Computed values

According to DFT-r2SCAN, a neutral platinum vacancy (V_Pt) in Pt2In3 (#164) (in the platinum-rich limit) has an energy of formation of 1.5 eV. According to DFT-PBEsol, zinc-blende InSb has an average κL at 300 K of 13.99 W/mK and a κl,avg (300 K, no isotope scattering) of 14.08 W/mK. In experiments on it, the thermal conductivity is 18 W/(m K) (1e+17 carriers per cm³, 273 K, n-type). According to DFT-r2SCAN, orthorhombic Y2W3O12 (100) (top layer O, then O and WO, from the bulk band edges) has an E_vac − E_CBM of 3.4 eV. According to r2SCAN+rVV10, rock-salt ScBi (#225) has an incompressibility of 66 GPa. According to r2SCAN+rVV10, Mn3FeS6 (#148) has a mean atomic volume of 17 Å³/atom. At the DFT-r2SCAN level, Mg2ZnWN4 (#121) shows a maximum longitudinal piezoelectric coefficient e33* of 0.43 C/m², a maximum longitudinal piezoelectric strain coefficient of 2.5 pC/N, a maximum shear piezoelectric coefficient d of 4.7 pC/N, a magnitude of the hydrostatic piezoelectric strain constant of 0.0 pC/N, a longitudinal g_max of 27.0 mV m/N and a max. thickness-mode k² of 0.8 %. At the HSE06+SOC level, holes in CaY2Te4 (P2/m) shows a thermoelectric power (TEP) at 300 K with doping of 1e+18 per cubic centimetre of 370 uV/K, a thermoelectric power (TEP) at 300 K with doping of 1e+19 per cubic centimetre of 190 uV/K, a thermoelectric power (TEP) at 300 K with doping of 1e+20 per cubic centimetre of 87 uV/K and a thermoelectric power (TEP) at 300 K with doping of 1e+21 per cubic centimetre of 23 uV/K. According to DFT-r2SCAN, Sr2InSbO6 (C2/m) (remark: has imaginary modes; without LO-TO splitting) has a highest phonon wavenumber at q = 0 (without LO–TO splitting) of 754 cm⁻¹. At the r2SCAN+U+rVV10 level, MnGeTeO6 (P321) shows a mean atomic volume of 11 Å³/atom. According to DFT-r2SCAN, Sr2Cu4AlGe3 (P-4m2) has an interband imaginary permittivity ε″ at 0.5 eV of 53, an interband imaginary permittivity ε″ at 0.75 eV of 34, an interband imaginary permittivity ε″ at 1 eV of 18, an interband imaginary permittivity ε″ at 1.25 eV of 17, an interband imaginary permittivity ε″ at 1.5 eV of 15 and an interband imaginary permittivity ε″ at 2 eV of 10. According to DFT (LDA), TaWN (P4/nmm) has a density of electronic states g(E) within roughly 0.2 eV on either side of the Fermi level of 0.242 states/eV per atom. At the Boltzmann equation in r2SCAN+U, with Mg's mass set to 58.7 level, MgNiO2 (R-3m) (temperature: 300, mass of: Mg, mass: 58.7) shows a mean relative phonon linewidth at 300 K (BTE, r2SCAN+U, one element's mass changed) of 1.68 %, a relative coherence contribution to the lattice thermal conductivity at 300 K (BTE, r2SCAN+U, mass of one element modified) of 0.99 %, a four-phonon scattering fraction for heat-carrying phonons at 300 K (BTE, r2SCAN+U, one element's mass changed) of 5.6 % and a phonon mean free path at 50% cumulative lattice thermal conductivity at 300 K (BTE, r2SCAN+U, one element's mass changed) of 75.2 nm.